Formula & Space group & Theory & Remark & Result \\
\hline
monoclinic Hf₆C₂ON₃ & C2/m, #12 & r2SCAN & - & unit cell volume 287.0 Å³; number of atoms in the cell 24; volume per atom 11.96 Å³ \\
tetragonal FeNi₂Al₄ & I4/mmm, #139 & PBEsol & - & conventional cell volume (14 atoms) 182.4 Å³; volume per atom 13.03 Å³ \\
tetragonal YNbGe & I4/mmm, #139 & r2SCAN & - & unit cell volume 253.3 Å³; number of atoms in the cell 12 \\
trigonal MgPb₂S₂Se & P3̄m1, #164 & r2SCAN & - & volume of the unit cell 146.9 Å³; number of formula units Z 1; volume per atom 24.48 Å³ \\
orthorhombic potassium perchlorate & Pnma, #62 & HSE06 & - & unit cell volume (Z = 4) 380.2 Å³ \\
monoclinic Ca₃Rh₂Zn₄ & C2/m, #12 & r2SCAN & - & volume of the conventional unit cell (18 atoms) 366.1 Å³; volume per atom 20.34 Å³ \\
MgMnSi & P4/nmm & r²SCAN+D3(BJ) & not the ground state & conventional cell volume (6 atoms) 92.69 Å³ \\
trigonal SrCu₂Te₂ & P3̄m1, #164 & PBEsol & - & unit-cell volume 122.9 Å³; number of atoms in the cell 5 \\
monoclinic Li₂Mn₃PuS₆ & C2/m, #12 & r2SCAN & - & volume of the conventional unit cell (24 atoms) 436.1 Å³ \\
orthorhombic TiSnS₃Se & Imm2, #44 & PBEsol & - & unit cell volume 533.8 Å³; number of atoms in the cell 24 \\
monoclinic Fe₃NiSb₄ & P2/m, #10 & SevenNet-l3i5 (machine-learned potential) & - & unit cell volume 136.9 Å³; number of atoms in the cell 8 \\
BaCaAu2 & P4/mmm & MACE-MPA-0 (machine-learned potential) & - & unit-cell volume 113.4 Å³; number of formula units Z 1 \\